Calculated properties

Q: What does HSE06, as a correction to r²SCAN+rVV10 give for the (0001) facet of K₂TiTeO₆ in #163 (against: water)?
A: The surface IP_HSE06 is 4.54 eV and the surface electron affinity (EA) from the HSE06 hybrid functional is 0.56 eV.

Q: What does r2SCAN meta-GGA give for 2H-MoS2 in P63/mmc?
A: The temperature coefficient of the valence band edge at 300 K (fixed lattice) is -0.01 meV/K, the zero-point shift ΔE_VBM without lattice expansion is 2 meV and the VB edge energy shift ΔE_v at 300 K excluding lattice expansion is 0.00 meV.

Q: What does r2SCAN meta-GGA give for FeRh2Se4 in Cm?
A: The 3d-projected local density of states at the Fermi level per eV per iron atom is 0.75, the 4d-projected local density of states at the Fermi level per eV per rhodium atom is 0.17 and the 4p-projected local density of states at the Fermi level per eV per selenium atom is 0.11.

Task: estimate the HSE06 hybrid DFT result for K2PbNpSe4 in P2/m.
Answer: calculated band gap 1.45 eV

Task: estimate the r2SCAN meta-GGA result for CsIrPoO6 in Imma.
Answer: V_zz(Cs) -0.74 ×10²¹ V/m², EFG asymmetry parameter η at the Cs site 0.21, absolute value of the nuclear quadrupole coupling constant of cesium 0.062 MHz, highest nuclear quadrupole resonance frequency of cesium 0.013 MHz and V_zz(Po) -12.1 ×10²¹ V/m²

Q: What does r²SCAN + spin-orbit coupling give for KPt₂Se₃ in #166 (remark: The undoped crystal's own electrons and holes change the coefficient by 10 μV/K or more up to 10¹⁹ per cm³ at 900 K, and the second set's often at heavier doping and lower temperature too. Those values, of which some even have their sign reversed, hang on the gap, and on giving electrons and holes the same relaxation time. r2SCAN usually makes a gap too narrow. HSE06 gives these bands a gap of 1.44 eV)?
A: The undoped Seebeck coefficient at 600 K in the density-of-states scattering model is -754 uV/K and the undoped Seebeck coefficient at 900 K in the density-of-states scattering model is -522 uV/K.

Q: What does r2SCAN meta-GGA give for CaLaMg2Au4 in R-3m?
A: The ρλ product along the least favorable axis is 22.8 ×10⁻¹⁶ Ω m².

Q: What does r²SCAN+rVV10 with HSE06 band edges give for Y on Th's site in SrThBr6 in Pmma (remark: further charges may be stable)?
A: The unpaired-spin count for q = 0 is 1 and the unpaired-spin count for q = -1 is 0.00.

Task: estimate the perturbation theory (r²SCAN) result for Ge2SeS in P-1.
Answer: electronic contribution to the dielectric constant as entered in AMSET 11.7

Q: What does r²SCAN+rVV10 give for amorphous Ga₃₀Ge₃₈Te₃₂ (remark: a learned potential made the glass)?
A: The density d is 5.40 g/cm³.

Task: estimate the HSE06 hybrid DFT result for Rb3TlOs2O8 in P-3m1.
Answer: maximum absolute local magnetic moment on Os (atomic-sphere integration) 0.69 μB and maximum absolute local magnetic moment on O (atomic-sphere integration) 0.17 μB

Task: estimate the r2SCAN meta-GGA result for PuWB₄ in #55.
Answer: Fermi-level DOS including spin-orbit effects 0.44 per eV per atom

Q: What does rVV10 give for SrAs4O6Br2 in I4/mmm?
A: The V/N is 16.3 Å^3/atom.

Q: What does r2SCAN meta-GGA give for the Nb 3d photoelectron line of Ba₂LaNbO₆ in #12 (reference: niobium, in space group 229)?
A: The E_B referred to the valence-band maximum (VBM) is 204.61 eV, the core-level binding energy shift is 2.31 eV, the initial-state term of the binding energy shift ΔE_B is 0.46 eV and the screening contribution to the core-level shift is 1.85 eV.

Q: What does HSE06 hybrid DFT give for Ca₂CuIrO₆ in #14?
A: The calculated minimum direct band gap is 1.44 eV.

Task: estimate the HSE06 hybrid DFT result for Na₂PbUCl₈ in #10.
Answer: maximum absolute local magnetic moment on U (atomic-sphere integration) 1.88 μB

Task: estimate the r2SCAN meta-GGA result for YPdPt₂ in #123.
Answer: color coordinate L* 79, a* coordinate in CIELAB color space -1, b* -1 and C* value in CIELAB color space 2

Task: estimate the r²SCAN+rVV10 result for an YAlO₃(100) [Pnma]/Lu₂O₃(110) [Ia-3] junction.
Answer: W_sep 1.99 J/m^2, minimum atom–atom distance between film and substrate 2.14 Å and interfacial dipole 0.95 eV

Task: estimate the r2SCAN meta-GGA result for Rb₂KCl₃ in #164.
Answer: electron band mass 0.44 m0

Q: What does r2SCAN meta-GGA give for La3ZnGa3Ge2 in P-62m?
A: The calculated band gap is 0.00 eV.

Q: What does r2SCAN meta-GGA give for La4Al3Si in Pmm2 (remark: metallic, and in good metals electrons carry most of the heat)?
A: The ratio of bulk modulus to shear modulus is 1.81, the compressional wave velocity is 4.22 km s⁻¹, the transverse speed of sound is 2.38 km s⁻¹, the Debye-averaged speed of sound is 2.64 km s⁻¹, the Θ_D is 257 K and the minimum lattice thermal conductivity κ_min is 0.53 W/m-K.

Q: What does DD-RSH-CAM give for Tm₇P₃S₆ in #162 (remark: 4f levels left out)?
A: The calculated band gap is 1.13 eV.

Q: What does HSE06 hybrid DFT give for RbAgYCl₅ in #15?
A: The calculated minimum direct band gap is 4.88 eV and the calculated E_g (with SOC) is 4.85 eV.

Q: What does PET-OMAD-S (machine-learned potential) give for ScTi₂Nb₃Mo₃Ga₃ in #35?
A: The G_VRH is 63.19 GPa, the Hill Young's modulus E_H is 165.9 GPa, the maximum zone-centre vibrational frequency of the computational cell is 286.0 cm⁻¹, the E_mix (ref. TiNbMoGa and ScNbMoGa, both P4mm) is 7.720 meV per atom, the Hill-averaged Poisson ratio is 0.313 and the polycrystalline P-wave velocity is 5.439 km s⁻¹.